According to hybrid DFT (HSE06), Mg4InAl3Cr4S16 (P2/m, #10) has a unit cell volume of 537.9 Å³ and a number of formula units Z of 1.
According to rev-vdW-DF2, SbTe4 (R-3m, #166) has a unit cell volume (hexagonal axes) of 964.8 Å³, a number of formula units Z of 6 and a volume per atom of 32.16 Å³.
According to r2SCAN+rVV10, VReO6 (P21) has a unit-cell volume (Z = 2) of 189.9 Å³.
At the DFT (r2SCAN) level, ScMn3FeIr5 (I41md, #109) shows a unit cell volume (Z = 4) of 569.2 Å³.
At the GFN1-xTB (tight binding) level, AlB5N6 (Amm2) (remark: doubtful: it relaxed to a cell whose proportions differ from the given one's by over 8%) shows a volume of the unit cell of 263.0 Å³ and a number of atoms in the cell of 24.
According to r2SCAN+D4, Mg6SeS5 (P-62m) has a cell volume V of 215.5 Å³ and a number of formula units Z of 1.
At the DFT (PBEsol) level, ZrMoC2 (R3m, #160) shows a unit-cell volume (hexagonal axes) of 137.1 Å³ and a number of formula units Z of 3.
At the rMS-RPBEl level, Al2AsSb (P4/nmm, #129) shows a unit cell volume of 165.2 Å³ and a number of formula units Z of 2.
At the DFT (PBEsol) level, AlB2N3 (P3m1, #156) shows a unit cell volume (Z = 1) of 44.22 Å³.
According to DFT (r2SCAN), SrHf4N5 (I4/m, #87) has a unit-cell volume (Z = 2) of 250.2 Å³ and a volume per atom of 12.51 Å³.
At the DFT (PBEsol) level, MnMg (Pm-3m, #221) (remark: not the ground state; doubtful) shows a unit cell volume (Z = 1) of 32.11 Å³ and a volume per atom of 16.05 Å³.
According to DFT (LDA), Al5InGa2Te3Se5 (Pm) has a unit cell volume of 429.2 Å³, a number of formula units Z of 1 and a volume per atom of 26.82 Å³.
According to PET-OMat-S (machine-learned potential), W3VSi8 (C2/m, #12) has a unit cell volume of 324.0 Å³ and a number of formula units Z of 2.
According to PBEsol+SOC, CaNbIr2Al (F222, #22) has a unit cell volume (Z = 4) of 378.3 Å³.
At the DFT (r2SCAN) level, W2Co6AlCu3 (I4mm, #107) (remark: doubtful) shows a volume of the conventional unit cell of 289.8 Å³ and a number of formula units Z of 2.
At the PBE+U level, BaV6O11 (P63/mmc, #194) shows a unit cell volume (36 atoms) of 404.6 Å³.
At the DFT (PBEsol) level, La3FeIn (P4mm, #99) shows a conventional cell volume (5 atoms) of 139.3 Å³ and a volume per atom of 27.87 Å³.
According to r2SCAN+rVV10, V2MoFe (Fm-3m) has a cell volume (16 atoms) of 204.9 Å³.
According to DFT (PBEsol), MgMnSeTe (Pm) has a conventional cell volume of 87.79 Å³, a number of formula units Z of 1 and a volume per atom of 21.95 Å³.
At the DFT (PBE) level, BaMgFeH6 (F-43m, #216) shows a cell volume V (36 atoms) of 393.9 Å³ and a volume per atom of 10.94 Å³.
According to DFT (r2SCAN), ZrNbCo2H6 (Amm2, #38) has a unit-cell volume (20 atoms) of 150.2 Å³ and a volume per atom of 7.510 Å³.
According to DFT (LDA), ordered AlP0.25As0.75 (Pm, #6) has a volume of the unit cell (8 atoms) of 174.1 Å³.
At the DFT (PBE) level, WVB2 (Pmm2, #25) shows a volume of the unit cell of 43.29 Å³, a number of atoms in the cell of 4 and a volume per atom of 10.82 Å³.
At the PBE+U level, Na5EuNbAs4 (Cc, #9) shows a unit cell volume (44 atoms) of 1198 Å³.